r²SCAN run on AgAuF (No. 156) finished: distance to the convex hull = 76 meV/atom, cohesive energy per atom = 3.09 eV per atom, DOS at the Fermi level = 0.12 per eV per atom, bare Sommerfeld coefficient = 0.84 mJ/(mol K²), density ρ = 11.99 g/cm³, formation enthalpy with spin-orbit coupling = -0.685 eV per atom
r²SCAN run on Ca₂LaIn₉ (No. 123) finished: distance to the convex hull = 32 meV/atom, cohesive energy per atom = 2.94 eV per atom, DOS at the Fermi level = 0.46 per eV per atom, bare Sommerfeld coefficient = 13.1 mJ/(mol K²), density ρ = 6.63 g/cm³
r²SCAN run on Ca₂Rh₁₂Si₇ (No. 174) finished: distance to the convex hull = 0.0 meV/atom, cohesive energy per atom = 5.79 eV per atom, DOS at the Fermi level = 0.46 per eV per atom, bare Sommerfeld coefficient = 22.9 mJ/(mol K²), density ρ = 8.14 g/cm³
r²SCAN run on Ba2GaAl7 (P-4m2) finished: distance to the convex hull = 16 meV/atom, cohesive energy per atom = 3.51 eV per atom, DOS at the Fermi level = 0.22 per eV per atom, bare Sommerfeld coefficient = 5.2 mJ/(mol K²), density ρ = 3.76 g/cm³
r²SCAN run on YbZn₁₃ (No. 226) finished: distance to the convex hull = 0.0 meV/atom, cohesive energy per atom = 1.70 eV per atom, DOS at the Fermi level = 0.17 per eV per atom, bare Sommerfeld coefficient = 5.6 mJ/(mol K²), density ρ = 7.88 g/cm³, formation enthalpy with spin-orbit coupling = -0.186 eV per atom
r²SCAN run on CaPd₄Zn₂ (No. 69) finished: distance to the convex hull = 98 meV/atom, cohesive energy per atom = 3.61 eV per atom, DOS at the Fermi level = 0.27 per eV per atom, bare Sommerfeld coefficient = 4.34 mJ/(mol K²), density ρ = 8.55 g/cm³
r²SCAN run on Ti₉Mn₂Ru₁₈B₈ (No. 127) finished: distance to the convex hull = 1 meV/atom, cohesive energy per atom = 6.35 eV per atom, DOS at the Fermi level = 0.38 per eV per atom, bare Sommerfeld coefficient = 32.9 mJ/(mol K²), density ρ = 8.86 g/cm³
r2SCAN+rVV10 run on Mn2NbS6 (C2/m) finished: distance to the convex hull = 58 meV/atom, cohesive energy per atom = 4.47 eV per atom, DOS at the Fermi level = 0.30 per eV per atom, bare Sommerfeld coefficient = 6.39 mJ/(mol K²), density ρ = 3.86 g/cm³